DFT results

We ran DFT-r2SCAN on AlCo2Ni (space group P4/mmm) and found that its lowest Γ-point phonon frequency excluding acoustic modes (imaginary reported as negative) is 182.7 1/cm.

We ran DFT-r2SCAN on Y4Zr3O12 (space group P-1) and found that its rate of change of the top mode's frequency with pressure is 4.1 cm-1/GPa, its γ_i of the highest-frequency mode is 0.97, its minimum phonon Gruneisen parameter with a low-frequency cutoff of 50 cm-1 is -2.6 and its bulk modulus is 167 GPa.

We ran r2SCAN+D3(BJ) on C6N6O3 (space group P21/c) and found that its distance from N to its farthest first-shell neighbor is 1.377 Å.

We ran Meep, on r2SCAN with the gap of HSE06 on PtPSCl (space group Pc) and found that its polarization extinction ratio (PER) of the wire grid at 248 nm is 39.7 dB and its pass-axis transmittance of the wire grid at 248 nm is 43 %.

When Sr2Pd4Ga3Bi (space group P-4m2) is calculated with DFT-r2SCAN, the ω_p is 4.29 eV, the root mean square (RMS) electron velocity on the Fermi surface is 5.96 ×10⁵ m/s, the ρλ is 16.8 ×10⁻¹⁶ Ω m², the minimum plasma frequency is 2.70 eV, the plasma frequency along the direction where it is highest is 4.90 eV and the ρλ along the most favorable axis is 12.9 ×10⁻¹⁶ Ω m².

We ran DFT-r2SCAN on KH3As4O12 (space group P1) and found that its n(As 4p) per atom summed over filled states is 1.2, its barycentre of the filled part of the As 4p band referenced to the valence band edge E_v is -5.20 eV, its n(O 2p) per atom summed over filled states is 4.9 and its barycentre of the filled part of the O 2p band referenced to the valence band edge E_v is -2.47 eV.

We ran r2SCAN+rVV10 on Nb2NiSe4S2 (space group C2/m) and found that its imaginary part of the interband dielectric function at 0.5 eV is 4.6, its imaginary part of the interband dielectric function at 0.75 eV is 4.9, its imaginary part of the interband dielectric function at 1 eV is 6.6, its imaginary part of the interband dielectric function at 1.25 eV is 4.4, its imaginary part of the interband dielectric function at 1.5 eV is 4.9 and its imaginary part of the interband dielectric function at 2 eV is 10.

When TaRuAs (space group Pnma) is calculated with DFT-r2SCAN, the cell volume per atom is 15.2 Å^3/atom.

When Na2CdCl4 (space group Cmmm) is calculated with HSE06+BSE, the E_B of the lowest-lying direct exciton is 1.181 eV and the real part of the complex refractive index at 589 nm with excitonic effects is 1.831.

When Ti6TaMo2 (space group C2/m) is calculated with DFT-r2SCAN, the second-order elastic constant C44 is 59.9 GPa, the second-order elastic constant C55 is 50.5 GPa, the second-order elastic constant C66 is 52.0 GPa, the second-order elastic constant C15 is -0.2 GPa, the second-order elastic constant C25 is 2.7 GPa and the second-order elastic constant C35 is 7.5 GPa.

When Ba2GeSb4S10 (space group P42/mbc) is calculated with DFT-HSE06, the computed direct gap E_g^dir is 1.85 eV, the computed band gap with SOC is 1.84 eV and the computed direct band gap with SOC is 1.84 eV.

When lawsonite (CaAl2Si2O7(OH)2·H2O) (space group Pnma) is calculated with DFT-r2SCAN, the b-axis hole effective mass is 1.5 m_e, the c-axis hole mass m_h,c is 2.9 m_e and the hole effective mass along the a axis is 44 m_e.

When AgRhGeS4 (space group Imma) (at 300 K) is calculated with DFT-r2SCAN, the lattice component of thermal conductivity (κ_l) is 5.1 W/(m·K), the phonon thermal conductivity of the isotopically pure crystal is 5.1 W/(m·K), the polycrystalline lattice thermal conductivity (100 nm grain size) is 2.9 W/(m·K), the lattice thermal diffusivity (D_lat) is 2.6 mm²/s, the isochoric heat capacity per unit volume is 1.96 MJ/(m³ K) and the mode-heat-capacity-weighted average anharmonic linewidth as a percentage of frequency is 1.3.

We ran DFT-HSE06 on NaBiO2 (space group C2/c) and found that its computed band gap is 2.00 eV.

When NiZn4 (space group I4/m) is calculated with DFT-r2SCAN, the imaginary part of the interband dielectric function at 3 eV is 16 and the imaginary part of the interband dielectric function at 5 eV is 6.4.

We ran DFT-PBEsol on C15 TaV2 (space group Fd-3m) (biaxially strained by +1.6% in the (111) plane) and found that its lowest Γ-point phonon frequency excluding acoustic modes (imaginary reported as negative) is 152.2 1/cm.

When the SrAu2P4 (013) surface (space group Fddd) (outermost layer half a layer of SrAu2, subsurface P) is calculated with DFT-r2SCAN, the perpendicular relaxation of the outermost strontium atoms away from the slab's central plane is -0.51 Å and the perpendicular relaxation of the outermost gold atoms away from the slab's central plane is -0.48 Å.

We ran r2SCAN with hybrid band edges on Ca0.7Al0.3O1.15/4H-SiC (remark: a learned potential made the glass) and found that its ΔE_v (barrier for holes from 4H-SiC into Ca0.7Al0.3O1.15) is 2.322 eV.

We ran DFT (LDA) on CsRbAsBr5 (space group Imm2) (remark: doubtful: it includes the strain energy of another functional's geometry) and found that its mixing enthalpy with respect to I4mm Cs2AsBr5 and I4mm Rb2AsBr5 is 2.891 meV/atom.

When HfPd5In2 (space group I4/mmm) is calculated with DFT-r2SCAN, the ρ × λ (worst axis) is 28.4 ×10⁻¹⁶ Ω m².

When La3SiN (space group Pnma) is calculated with r2SCAN+rVV10, the ω_p is 2.39 eV, the root mean square (RMS) electron velocity on the Fermi surface is 2.54 ×10⁵ m/s, the ρλ is 23.6 ×10⁻¹⁶ Ω m², the minimum plasma frequency is 2.16 eV, the plasma frequency along the direction where it is highest is 2.70 eV and the ρλ along the most favorable axis is 19.9 ×10⁻¹⁶ Ω m².

When Ta2Mo4BC3 (space group Amm2) is calculated with DFT-PBEsol, the polycrystalline shear wave velocity is 2.698 km/s and the Debye characteristic temperature from elastic data is 403.5 K.

We ran r2SCAN+U on the (101) surface of ZnNi9O10 (space group P-1) (ending in 2 O (out of Ni2O2) over 2 Ni (out of Ni2O2), Ni2O2 and ZnNiO2) and found that its m_loc of the uppermost Ni sites is 1.60 μB.

When SrPd3O4 (space group Pm-3n) is calculated with DFT-r2SCAN, the square root of the per-axis mean-square displacement (MSD) of Sr at 298 K is 0.067 Å, the square root of the per-axis mean-square displacement (MSD) of Pd at 298 K is 0.059 Å and the square root of the per-axis mean-square displacement (MSD) of O at 298 K is 0.071 Å.